Computed values

Calculations on trigonal Na2Nb2Se3O [#156] with GGA-PBEsol yield a volume of the conventional unit cell of 140.0 Å³ and a number of atoms in the cell of 8.
With r²SCAN, we obtain for tetragonal CaCuAs [#129] a volume of the conventional unit cell of 116.8 Å³, a number of formula units Z of 2 and a volume per atom of 19.46 Å³.
Calculations on tetragonal LuFeNO [#123] with r²SCAN yield a volume of the conventional unit cell (Z = 1) of 47.26 Å³.
Calculations on γ-InSe [R3m] with RPBE+D3 yield a volume of the conventional unit cell (hexagonal axes) of 362.2 Å³ and a number of formula units Z of 6.
With r²SCAN, we obtain for tetragonal Mo12C [#129] a volume of the conventional unit cell (Z = 2) of 386.1 Å³.
Calculations on ZrNb3C3 [R3m] with PET-OMat-S (machine-learned potential) yield a volume of the conventional unit cell (hexagonal axes) of 277.5 Å³ and a number of formula units Z of 3.
Calculations on InGa3AlN5 [Imm2] with SevenNet-0 (machine-learned potential) yield a volume of the conventional unit cell of 245.6 Å³, a number of formula units Z of 2 and a volume per atom of 12.28 Å³.
Calculations on hexagonal Cs3Rh2Br9 [#194] with r²SCAN+rVV10 yield a volume of the conventional unit cell (Z = 2) of 891.2 Å³.
Calculations on monoclinic AuFeV2O7 [#5] with GGA-PBE yield a volume of the conventional unit cell of 293.4 Å³ and a number of atoms in the cell of 22.
Calculations on monoclinic ScLuO3 [#11] with r²SCAN yield a volume of the conventional unit cell of 119.8 Å³ and a number of atoms in the cell of 10.
With r²SCAN, we obtain for orthorhombic Mg3STe2 [#44] a volume of the conventional unit cell (12 atoms) of 355.3 Å³.
Calculations on B2 VRu [Pm-3m] with SevenNet-l3i5 (machine-learned potential) yield a volume of the conventional unit cell of 27.40 Å³ and a number of atoms in the cell of 2.
With r²SCAN, we obtain for orthorhombic CaNb2N4 [#62] a volume of the conventional unit cell of 335.7 Å³ and a number of atoms in the cell of 28.
With r²SCAN, we obtain for PbSn4S5 [R-3m] a volume of the conventional unit cell (hexagonal axes) of 748.2 Å³ and a number of formula units Z of 3.
With r²SCAN, we obtain for trigonal In2AlF9 [#150] a volume of the conventional unit cell of 184.3 Å³ and a number of formula units Z of 1.
With MACE-MPA-0 (machine-learned potential), we obtain for Pt4S [P-421c] (remark: doubtful: it relaxed to a cell whose proportions differ from the given one's by over 8%) a volume of the conventional unit cell of 153.2 Å³ and a number of atoms in the cell of 10.